- tetragonal Ca$_8$GeSb (P4mm, No. 99): vdW-DF-cx V/N 35 Å3/atom